compound & space group & functional & remark & total magnetic moment [μB per formula unit] \\
\hline
orthorhombic Ni$_{5}$Ge & #67 & r2SCAN & - & 0.00 \\
rhombohedral Li$_{3}$AgU$_{3}$Se$_{8}$ & #166 & r2SCAN & - & 0.00 \\
triclinic CaH$_{4}$As$_{2}$O$_{8}$ & #2 & r2SCAN+rVV10 & - & 0.00 \\
tetragonal ZnP$_{2}$ & - & r2SCAN & - & 0.00 \\
trigonal Mn$_{2}$Ga$_{3}$ & #164 & r2SCAN & the magnetic order is undecided & 6.59 \\
tetragonal Co$_{7}$PtPd$_{6}$ & #123 & PW91 & another spin order may be lower & 15.81 \\
monoclinic K$_{2}$SrBr$_{3}$Cl & #5 & r2SCAN & - & 0.00 \\
orthorhombic MgVO$_{3}$ & #63 & r2SCAN & other calculations of this phase find no net moment & 1.00 \\
scheelite-type SmAsO$_{4}$ & - & HSE06 & other calculations of this phase find no net moment & 5.00 \\
cubic Laves phase LaRh$_{2}$ & - & LDA & - & 0.00 \\
Pb2OI2 & C2/m & r2SCAN+rVV10 & - & 0.00 \\
HgCr2O5 & Cmcm & PBE+U & - & 0.00 \\
La2Mn3ZnGe4 & P-4m2 & r2SCAN & other calculations of this phase find no net moment & 10.44 \\
tetragonal Sr$_{2}$ZrMnO$_{6}$ & #123 & PBE & not the ground state & 3.0 \\
monoclinic Ir$_{2}$SiTe$_{3}$ & #4 & r2SCAN+rVV10 & - & 0.00 \\
Ti4AlC2 & Cmcm & r2SCAN & - & 0.00 \\
orthorhombic Y$_{4}$MgS$_{2}$ & #63 & r2SCAN & the magnetic order is undecided & 0.50 \\
monoclinic TiPtTe$_{4}$ & #10 & PBE+D3(BJ) & - & 0.22 \\
tetragonal ScZrN$_{2}$ & #123 & PBEsol & - & 0.00 \\
tetragonal Cs$_{10}$Ge$_{4}$Te$_{3}$ & #111 & r2SCAN+rVV10 & - & 0.00 \\
rhombohedral NiGa$_{2}$O$_{4}$ & #160 & r2SCAN+U & - & 0.00 \\
L12 YbAl$_{3}$ & - & r2SCAN & - & 0.00 \\
CuFeS2 & Cm & r2SCAN & - & 0.00 \\
trigonal LiMnTiI$_{6}$ & #149 & r2SCAN+U+rVV10 & the magnetic order is undecided & 6.00 \\